With r²SCAN, we obtain for Mg₂PtSi₂ (P4/mbm) a CIELAB lightness L* of 74, a redness (a*) of 3, a b* coordinate in CIELAB colour space of 4 and a metric chroma C*ab of 4.

Calculations on hole carriers in CuAlOSe (P4/nmm) with r2SCAN + spin-orbit coupling (remark: The undoped crystal's own electrons and holes change the coefficient by 10 μV/K or more up to 10²¹ per cm³ at 300 K, up to 10²¹ at 600 K and up to 10²¹ at 900 K, and the second set's often at heavier doping and lower temperature too. Those values hang on the overlap, and on giving electrons and holes the same relaxation time. r2SCAN can close a real gap. HSE06 gives these bands no gap) yield a S (900 K, doping 1e+18 cm⁻³) of 49 μV/K, a S (900 K, doping 1e+19 cm⁻³) of 49 μV/K, a S (900 K, doping 1e+20 cm⁻³) of 51 μV/K and a S (900 K, doping 1e+21 cm⁻³) of 60 μV/K.

Calculations on Cd on Li's site in LiH (Fm-3m) (in the growth that favours it most) with r2SCAN with HSE06 band edges (remark: further charges may be stable) yield an energy of defect formation with the Fermi level at the gap centre of 1.67 eV.

With r2SCAN+rVV10, we obtain for C₁₆H₁₈Cu₃N₂O₁₈P₄ (P1̄) a formation energy relative to the convex hull of 210 meV atom⁻¹, an atomization energy per atom of 4.95 eV/atom and a ρ of 2.36 g/cm³.

With r²SCAN, we obtain for SrNiCuSi₂ (I4̄m2) an unscreened Drude ħω_p of 5.45 eV, a lowest principal unscreened plasma frequency of 5.25 eV, a lowest plasmon frequency of 14.81 eV, a quasi-static Q_LSPR (−ε1/ε2) at 633 nm of 0.02, an αs (opaque sample) of 42 % and a daylight transmittance of a 10 nm film of 47 %.

With HSE06, we obtain for CGe13Si2 (P3m1) (+2% biaxial strain in the (0001) plane) a mean density of states in a window of roughly ±0.4 eV centred on EF of 0.043 states/eV per atom.

With PBEsol, we obtain for TaNiGe₂ (P4/mmm) a lowest optical phonon frequency at Γ (imaginary shown as negative) of 87.62 1/cm.

Calculations on LaCuGa (C2/m) with r²SCAN yield an abs. cross section per particle volume (small sphere in water, 400–700 nm) of 18 μm²/μm³ and an abs. cross section per particle volume (small sphere in water, 700–1350 nm) of 6.0 μm²/μm³.

With r2SCAN+U+rVV10, we obtain for TiI₂Cl (Amm2) a computed band-gap energy of 1.44 eV.

With r²SCAN, we obtain for Fe₃CuSb₈ (P2/m) a NN Fe–Sb separation of 2.53 angstrom and a NN Cu–Sb separation of 2.67 angstrom.

With r2SCAN shifted to the HSE06 gap, we obtain for LaMgH₅ (Cmcm) an a-axis refractive index at 589 nm of 2.62, a refractive index nb at 589 nm of 2.52 and a nc(589 nm) of 2.65.

Calculations on Ti2VO5 (C2/c) with r2SCAN+U shifted to the HSE06 gap yield a computed absorption threshold measured from the band-gap energy of 0.11 eV, a direct-transition absorption onset at α = 10 × 10⁴ cm⁻¹ of 1.44 eV, an α_direct at λ = 589 nm of 29 per μm and an ideal solar conversion efficiency of a 0.5 micron thick PV cell without phonon-assisted absorption of 29.0 %.

Calculations on melt-quenched amorphous Si₁₉.₇Al₁₃.₃Y₄.₉O₅₂.₈N₉.₃ with r2SCAN+rVV10 (remark: a learned potential made the glass) yield a mass density of 3.129 g/cm³, a Young modulus of 112.323 GPa, a mean cation coordination number of 4.433, a bond length (mean) of 1.834 angstrom and a formation energy per atom (E_form) of -2.839 eV/atom.

With r2SCAN+U shifted to the HSE06 gap, we obtain for MgFeF₅ (P2₁/c) a direct-transition absorption onset at α = 1 × 10⁴ cm⁻¹ of 5.18 eV, a computed absorption threshold measured from the band-gap energy of 0.03 eV, a direct-transition absorption onset at α = 10 × 10⁴ cm⁻¹ of 5.86 eV, an α_direct at λ = 589 nm of 0.00 per μm and an ideal solar conversion efficiency of a 0.5 micron thick PV cell without phonon-assisted absorption of 0.0 %.

Calculations on chalcopyrite BeSnAs₂ with r2SCAN+rVV10 yield a ρ of 5.24 g/cm³, an E_compound − E_competing phases of -77 meV atom⁻¹ and an atomization energy per atom of 3.62 eV/atom.

Calculations on NiVTe (P-3m1) with r2SCAN+rVV10 yield a B0 of 49 GPa.

Calculations on Mg₅Zn₃Se₈ (Cmm2) with DD-r2SCANH yield a computed maximum bandgap in the neighbourhood of the Fermi energy of 3.639 eV and a computed HOMO-LUMO energy gap ΔEHL of 3.639 eV.

With r²SCAN, we obtain for CrRh₃ (Pm3̄m) a phonon free energy Fph(50 K) of 33 meV atom⁻¹, a phonon free energy Fph(100 K) of 31 meV atom⁻¹, a phonon free energy Fph(200 K) of 15 meV atom⁻¹, a phonon free energy Fph(298 K) of -11 meV atom⁻¹, a phonon free energy Fph(600 K) of -135 meV atom⁻¹ and a phonon free energy Fph(1000 K) of -359 meV atom⁻¹.

With r2SCAN+rVV10 with HSE06 band edges, we obtain for a H interstitial in HfS₂ (R3̄m) (under the most favorable growth conditions for the defect) (remark: further charges may be stable) a defect formation energy at the valence band maximum (q = +1) of -0.08 eV and a defect formation energy at the valence band maximum (q = -1) of 3.50 eV.

Calculations on In₂SnI₈ (C2/m) with r2SCAN+rVV10 yield a ρ of 4.74 g/cm³, an E_compound − E_competing phases of 28 meV atom⁻¹ and an atomization energy per atom of 2.41 eV/atom.

Calculations on the cubic CaS(100)/rock-salt TbN(100) interface with r2SCAN+rVV10 yield a work of separation (WoS) of 0.535 J/m2, a shortest distance across the interface of 2.70 angstrom and an interface dipole of -0.115 eV.

With r²SCAN, we obtain for ZrMn₂GaGe (I4mm) a net magnetic moment μ of 0.00 μ_B/atom.

Calculations on PtCu2Ag (Cmmm) with r²SCAN yield an atomic volume of 13.8 Å3/atom.

With r²SCAN, we obtain for ZnScGaO₄ (R3m) (temperature: 600 K) an upper cut-off frequency enclosing 50% of the integrated spectral thermal conductivity κ(ω) of 73 1/cm and an upper cut-off frequency enclosing 90% of the integrated spectral thermal conductivity κ(ω) of 219 1/cm.

Calculations on the (21-34) surface of Ca3MoO6 (R-3) with r²SCAN yield a surface energy σ of 0.95 J/m2.

Calculations on the Pb(AsF₆)F(101) surface (P1̄) (terminated by F over a half-occupied layer of F, a half-occupied layer of F, AsF, F and F, from the bulk band edges) with r2SCAN+rVV10 yield a CBM depth below vacuum of 4.73 eV.

Calculations on melt-quenched amorphous (Ti₀.₉Si₀.₁)O₂ with r2SCAN+rVV10 (remark: a learned potential made the glass) yield a harmonic heat capacity at 500 K of 0.833 J/(g K) and a harmonic heat capacity at 600 K of 0.867 J/(g K).

With LDA, we obtain for ScPt₆In (P4/mmm) an atomic volume of 15.4 Å3/atom.

With r2SCAN+rVV10, we obtain for melt-quenched amorphous Ge-Te-Se-As (31 at.% Te, 17 at.% Se and 16 at.% As, balance Ge) (remark: a learned potential made the glass) a mass density of 5.07 g/cm³.

Calculations on Mn3Al4 (Immm) with r2SCAN+DMFT at 600 K with a fixed double counting, paramagnetic, from the conductivity under 0.5 eV yield a ħω_p (DMFT, σ(ω) integrated from 0 to 0.5 eV) of 3.42 eV.

With r²SCAN, we obtain for the 99Ru Mössbauer spectrum of Y₂GeRuO₈ (C2) a δIS (Ru, rel. to Ru metal) of 0.33 mm/s, a Ru quadrupole interaction eQV_zz of 1.04 mm/s, an electric field gradient Vzz at Ru of 13.5 ×10²¹ V/m² and an EFG asymmetry (Ru) of 0.16.

With r²SCAN, we obtain for La₂CoCu (Amm2) an avg. Bader vol. (La) of 25.2 Å3, an avg. Bader vol. (Co) of 23.3 Å3 and an avg. Bader vol. (Cu) of 22.4 Å3.